Computed values

Crystal, Space group, System, Method, Binding energy with respect to the top of the valence band [eV]
orthorhombic InSbS3, Pnma, In 3d5/2, HSE06, 440.68